First-principles data

Al2S3 (R-3c) | a model fitted to full electron-phonon transport (PBEsol, on bands fitted to HSE06's) | optimized power factor S²σ for electron doping (directional mean, model calibrated on full matrix elements) 8.7 μW/(cm K²)
GeBr2 (P21/m), carriers: electrons | a model fitted to full electron-phonon transport (PBEsol, on bands fitted to HSE06's) | optimized power factor S²σ for electron doping (directional mean, model calibrated on full matrix elements) 6.3 μW/(cm K²)
AgAlTe2 (No. 122), carriers: electrons | a model fitted to full electron-phonon transport (PBEsol, on bands fitted to HSE06's, with spin-orbit coupling) | optimized power factor S²σ for electron doping (directional mean, model calibrated on full matrix elements) 10 μW/(cm K²)
Be2Si2As3P (No. 5) | a model fitted to full electron-phonon transport (PBEsol, on bands fitted to HSE06's) | optimized power factor S²σ for electron doping (directional mean, model calibrated on full matrix elements) 25 μW/(cm K²)